Q: What does PBEsol give for rhombohedral Sn2AsS (space group #166) (uniaxially strained by -2.4% along [11-20])?
A: The density of states within about 0.2 eV of the Fermi energy is 0.505 states/eV per atom, the Fermi-surface average of vF is 6.879 10⁵ m/s and the uniaxial stress (tension positive) is -1.191 GPa.

Task: estimate the r2SCAN result for orthorhombic CaZr2S4 (space group #63).
Answer: reflectance dip wavelength 440 nm and reflectance at the local minimum of the reflection spectrum 21 %

Task: estimate the PBEsol result for the (100) surface of BaAu (space group Pnma) (8.3 Å film).
Answer: density of states within about 0.2 eV of the Fermi energy 0.779 states/eV per atom

Q: What does PBEsol give for Hf4CoAg (space group P4/mmm)?
A: The cell volume per atom is 18.5 Å^3/atom.

Task: estimate the r2SCAN result for tetragonal YScV2O8 (space group #82) ((001)-plane biaxial strain: +1.5%).
Answer: lattice parameter a 5.016 angstrom, unit-cell parameter c 10.76 angstrom, crystal density 4.461 g/cm^3, mean NN distance 1.826 angstrom, minimum distance from Sc to its nearest neighbors 2.272 angstrom and d_max from Sc to its first coordination shell 2.276 angstrom

Task: estimate the r2SCAN result for orthorhombic La2CuAsS5 (space group #36).
Answer: elastic modulus c44 30.7 GPa, elastic modulus c55 7.8 GPa and elastic modulus c66 9.5 GPa

Q: What does r2SCAN+rVV10 give for rhombohedral Ag2PbGeCl6 (space group #146)?
A: The cell volume per atom is 26.3 Å^3/atom.

Q: What does r2SCAN give for CuNi3O6 (space group P1) (remark: the magnetic order is undecided)?
A: The net magnetization is 0.10 μB per atom.

Task: estimate the PBEsol result for cubic UAs (space group #225).
Answer: net magnetization 1.10 μB per atom

Task: estimate the r2SCAN result for hexagonal Hf3Cu2Zn3 (space group #189).
Answer: lightness (L*) 80, CIE a* 5, b* value 2 and chroma in the CIE L*a*b* colour space 5

Q: What does HSE06 give for orthorhombic C6H3Br3N2 (space group #29)?
A: The theoretical E_gap is 4.68 eV.

Q: What does r2SCAN give for orthorhombic ordered BaGe1.5Si0.5 (space group #69)?
A: The Ge–Si nearest-neighbor distance is 2.42 angstrom and the Ba–Ge nearest-neighbor distance is 3.49 angstrom.

Task: estimate the r2SCAN+rVV10 result for aluminum(110) deposited on ceria(110), coincidence cell 3 (remark: this method failed a lab check: work of separation).
Answer: W_sep 2.48 J/m^2

Task: estimate the PET-OMat-S (machine-learned potential) result for ReFe2Si3 (space group Cmmm).
Answer: cell volume per atom 14.3 Å^3/atom

Task: estimate the r2SCAN result for Pt5Ga3 (space group Cmmm).
Answer: elastic modulus c44 90.9 GPa, elastic modulus c55 27.0 GPa and elastic modulus c66 71.6 GPa

Q: What does r2SCAN give for InWO3 (space group Fd-3m)?
A: The largest local moment is 0.38 Bohr magnetons, the μ0M is 0.13 T, the absolute spin polarisation at the Fermi level is 86 % and the lowest energy among non-FM spin configurations, referenced to FM is 6.8 meV per magnetic atom.